Simulation summary

| Crystal | Space group | Method | Result |
|---|---|---|---|
| BaV2F12 | R-3m | HSE06 hybrid DFT | unit cell volume (hexagonal axes) 725.8 Å³; number of atoms in the cell 45 |
| Ti2ZrVGe2 | P-4m2 | PET-MAD-S 1.6 (machine-learned potential) | unit cell volume 101.0 Å³; number of atoms in the cell 6 |